Simulation summary

BeCd3Se2Te2 in Fmm2 by DFT-r2SCAN => cell volume (Z = 4) 908.2 Å³
AuSnY in P63mc by r²SCAN+rVV10 => cell volume (Z = 2) 139.1 Å³
AgCu2Sb2Sr in P-3m1 by DFT-r2SCAN => cell volume (6 atoms) 132.9 Å³
wurtzite GaN in P63mc by r²SCAN+D3(BJ) => cell volume 45.09 Å³, number of formula units Z 2
CuO2Pd in R-3m by PET-OMat-S (machine-learned potential) => cell volume (hexagonal axes, Z = 3) 137.2 Å³
B6P in R-3m by AM05 => cell volume (hexagonal axes, Z = 6) 363.7 Å³
AsK2Mg2Sb in P4mm by PET-MAD-S 1.6 (machine-learned potential) => cell volume 174.9 Å³, number of atoms in the cell 6
Hf8Cd2Al2N5 in P3m1 by DFT-PBEsol => cell volume 254.5 Å³, number of atoms in the cell 17
CHf2O in P4/mmm by DFT-HSE06 => cell volume (4 atoms) 47.96 Å³, volume per atom 11.99 Å³
HfSi8Ti2Zr in Cm by DFT-PBEsol => cell volume 360.8 Å³, number of formula units Z 2, volume per atom 15.03 Å³
BaBiLuO6Sr in Pc by DFT-HSE06 => cell volume (Z = 2) 299.2 Å³, volume per atom 14.96 Å³
Mg3TiSe5 in C2/m by r²SCAN+rVV10 => cell volume (36 atoms) 778.0 Å³, volume per atom 21.61 Å³
thorianite (O2Th) by SCAN => cell volume 175.2 Å³, number of formula units Z 4
BiIS in P21/m by MACE-MPA-0+D3(BJ) (machine-learned potential) (remark: doubtful: it relaxed to a cell whose proportions differ from the given one's by over 8%) => cell volume (Z = 2) 198.1 Å³
AgAuSn in F-43m by DFT-PBEsol => cell volume (12 atoms) 261.2 Å³
C2SiV in P3m1 by optB86b-vdW => cell volume 130.7 Å³, number of formula units Z 3